Simulation summary

triclinic CsSn2VBr8 in P-1 / HSE06 / computed E_g^dir: 2.02 eV / computed band gap including spin-orbit coupling: 1.84 eV
triclinic Ni5Pt6 in P1 / r2SCAN / average Ni Bader charge: 0.40 e / average Pt Bader charge: -0.33 e
cubic Ba4TiP4 in P-43n / r²SCAN+rVV10 / mean Ba Bader volume: 29.5 Å³ / mean Ti Bader volume: 10.8 Å³ / mean P Bader volume: 39.2 Å³
trigonal SrCd2P2 in P-3m1, absolute temperature 300 K / r2SCAN / 3rd-order/2nd-order force ratio in percent for thermal displacements with classical statistics: 22 / four-phonon scattering as a percentage of all scattering of heat-carrying phonons: 13 / coherences' conductivity κ_C as a percentage of total lattice thermal conductivity: 2